- Pt3Si(110) (C2/m) on ScCl3(0001) (R-3): r2SCAN+rVV10 minimum atom–atom distance between film and substrate 2.95 angstrom, dipole potential step across the interface 0.593 eV
- Cd(0001) (P63/mmc) on SrGeTeO6(0001) (P312): r2SCAN+rVV10 minimum atom–atom distance between film and substrate 2.37 angstrom, dipole potential step across the interface 2.77 eV
- Cmce Ga(001) on Fm-3m CaF2(111): r2SCAN+rVV10 minimum atom–atom distance between film and substrate 2.20 angstrom, dipole potential step across the interface 0.689 eV
- Hf3Te2(001) (I4/mmm) on ZnTe(110) (F-43m): r2SCAN+rVV10 minimum atom–atom distance between film and substrate 3.83 angstrom, dipole potential step across the interface -0.08 eV
- Hf3Si2(100) (P4/mbm) on GaAs(100) (F-43m): r2SCAN+rVV10 minimum atom–atom distance between film and substrate 2.41 angstrom, dipole potential step across the interface -1.88 eV
- HoRh(111) (Pm-3m) on AlAs(100) (F-43m), fit 3: r2SCAN+rVV10 minimum atom–atom distance between film and substrate 2.40 angstrom, dipole potential step across the interface -0.663 eV
- CaNb2O4(100) (Pbcm) on PtAs2(100) (Pa-3): r2SCAN+rVV10 minimum atom–atom distance between film and substrate 2.61 angstrom, dipole potential step across the interface -1.35 eV
- I41md NbP(001) on Fm-3m Au(100), fit 2: r2SCAN+rVV10 minimum atom–atom distance between film and substrate 2.68 angstrom
- Al(111) (Fm-3m) on K2S(111) (Fm-3m): r2SCAN+rVV10 minimum atom–atom distance between film and substrate 3.47 angstrom, dipole potential step across the interface 1.12 eV
- Ru(10-11) (P63/mmc) on YTaO4(001) (P2/c): r2SCAN+rVV10 minimum atom–atom distance between film and substrate 2.02 angstrom, dipole potential step across the interface 0.26 eV
- Fe(111) (Im-3m) on Si(111) (Fd-3m): r2SCAN+rVV10 minimum atom–atom distance between film and substrate 2.25 angstrom
- Mo2N(001) (I41/amd) on PrOBr(001) (P4/nmm): r2SCAN+rVV10 minimum atom–atom distance between film and substrate 2.82 angstrom, dipole potential step across the interface 0.40 eV
- Pm-3m CoGa(110) on P21/c NdS2(010): r2SCAN+rVV10 minimum atom–atom distance between film and substrate 2.26 angstrom, dipole potential step across the interface 1.23 eV
- ScSi(010) (Cmcm) on CaF2(110) (Fm-3m): r2SCAN+rVV10 minimum atom–atom distance between film and substrate 2.21 angstrom, dipole potential step across the interface 1.80 eV
- Pt(100) (Fm-3m) on TlCl(100) (Pm-3m): r2SCAN+rVV10 minimum atom–atom distance between film and substrate 2.77 angstrom, dipole potential step across the interface 1.90 eV
- Fm-3m Ag(111) on R-3m YOF(0001): r2SCAN+rVV10 minimum atom–atom distance between film and substrate 2.69 angstrom, dipole potential step across the interface 0.59 eV
- Ti(0001) (P63/mmc) on ZnTe(110) (F-43m): r2SCAN+rVV10 minimum atom–atom distance between film and substrate 2.54 angstrom, dipole potential step across the interface 0.844 eV
- R-3m Bi(0001) on Pnma Bi2S3(100): r2SCAN+rVV10 minimum atom–atom distance between film and substrate 3.37 angstrom
- Pm-3m ScAl3(100) on Fddd Sc2Se3(111): r2SCAN+rVV10 minimum atom–atom distance between film and substrate 2.57 angstrom, dipole potential step across the interface -1.21 eV
- Cmcm TaB(010) on Pnna GeAsSe(001): r2SCAN+rVV10 minimum atom–atom distance between film and substrate 2.36 angstrom, dipole potential step across the interface -0.61 eV
- Nb3Pt(100) (Pm-3n) on Bi2TeO6(010) (Cmce): r2SCAN+rVV10 minimum atom–atom distance between film and substrate 2.05 angstrom, dipole potential step across the interface -1.66 eV
- Cu(110) (Fm-3m) on NbO2(100) (I41/a): r2SCAN+rVV10 minimum atom–atom distance between film and substrate 1.91 angstrom, dipole potential step across the interface 0.585 eV
- HfSiS(001) (P4/nmm) on GeTe(110) (Fm-3m): r2SCAN+rVV10 minimum atom–atom distance between film and substrate 3.23 angstrom, dipole potential step across the interface 0.139 eV
- HoMg(100) (Pm-3m) on ZnSnO3(11-20) (R3c): r2SCAN+rVV10 minimum atom–atom distance between film and substrate 2.01 angstrom, dipole potential step across the interface -2.18 eV